hexagonal AgBi2Zr6 (space group P-62m)
functional: GGA-PBEsol
net magnetic moment: 0.00 μB per formula unit